Calculated properties

With DFT-r2SCAN, we obtain for LaMg4Ni [Pmma] a reflectance (λ = 450 nm) of 61 %, a reflectance (λ = 550 nm) of 61 %, a reflectance (λ = 633 nm) of 65 % and a reflectance (λ = 650 nm) of 66 %.